{"compound": "In2S3", "space_group": "R-3, No. 148", "method": "CHGNet 0.3.0 (machine-learned potential)", "conventional cell volume (hexagonal axes) [Å³]": 712.7, "number of formula units Z": 6, "volume per atom [Å³]": 23.76}
{"compound": "zinc blende CdS", "method": "Stillinger-Weber (force field)", "conventional cell volume [Å³]": 198.7, "number of formula units Z": 4}
{"compound": "Ca10N4SeS3", "space_group": "P1, No. 1", "method": "hybrid DFT (HSE06)", "conventional cell volume [Å³]": 377.6, "number of formula units Z": 1}
{"compound": "SmFeO3", "space_group": "Pnma, No. 62", "method": "DFT-PBEsol", "conventional cell volume (Z = 4) [Å³]": 214.3}